First-principles data

HfZrAg2Sn4 (space group P4mm) was studied in r²SCAN, where its unit cell volume (8 atoms) equals 171.3 Å³.